crystal, space group, method, result
Fe2Pt5Ni, I4/mmm, r²SCAN+rVV10, cell volume 224.4 Å³; number of atoms in the cell 16
AgK3C4N4, R3c, GGA-PBEsol, unit-cell volume (hexagonal axes) 1457 Å³; number of formula units Z 6
rucklidgeite (Bi2PbTe4), R-3m, rev-vdW-DF2, unit-cell volume (hexagonal axes) 729.9 Å³; number of atoms in the cell 21
Ta5TiC6, C2/m, r²SCAN, cell volume V (24 atoms) 263.0 Å³